DFT results

Compound & Space group & Method & Result \\
\hline
TlNi2S2 & I4/mmm & r²SCAN+rVV10 & conventional cell volume (10 atoms) 178.5 Å³ \\
BeZn$_3$S$_4$ & Amm2 & r²SCAN-L & conventional cell volume 291.6 Å³; number of atoms in the cell 16 \\
Mn$_3$Se$_2$S$_4$ & P2$_1$/c & DFT-r2SCAN & unit cell volume (Z = 4) 709.6 Å³ \\
SiC & Cm & PET-OMat-S (machine-learned potential) & unit-cell volume (24 atoms) 274.3 Å³ \\
TaW$_4$Mo$_5$ & P4/mmm & EAM (force field) & unit-cell volume 160.4 Å³; number of formula units Z 1 \\
NiHfTe$_2$ & P3m1 & DFT-r2SCAN & unit-cell volume (4 atoms) 106.6 Å³; volume per atom 26.66 Å³ \\
Ga$_4$Al$_4$Sb$_7$As & R3m & PET-MAD-S 1.6 (machine-learned potential) & unit cell volume (hexagonal axes, 48 atoms) 1361 Å³ \\
TiZr$_3$O$_8$ & I$\bar{4}$2m & r²SCAN+rVV10 & cell volume (24 atoms) 263.8 Å³; volume per atom 10.99 Å³ \\
BaCO$_3$ & C2/m & MACE-MPA-0 (machine-learned potential) & unit cell volume 329.3 Å³; number of atoms in the cell 20 \\
CoPd$_3$Ni$_2$Si$_3$ & I$\bar{4}$m2 & DFT-PBEsol & cell volume (Z = 2) 252.8 Å³; volume per atom 14.04 Å³ \\
LaCuO$_3$ & Ama2 & DFT-PBEsol & volume of the unit cell 272.5 Å³; number of atoms in the cell 20 \\
In3Ta2S4 & R-3m & vdW-DF3-opt2 & cell volume (hexagonal axes) 581.0 Å³; number of atoms in the cell 27 \\